First-principles data

BaZn2 (Imma) was studied in HISS, where its cell volume V equals 321.7 Å³ and its number of formula units Z equals 4.
Ca2Ni6P5 (I4/mmm) was studied in MACE-MPA-0 (machine-learned potential), where its cell volume (26 atoms) equals 359.0 Å³.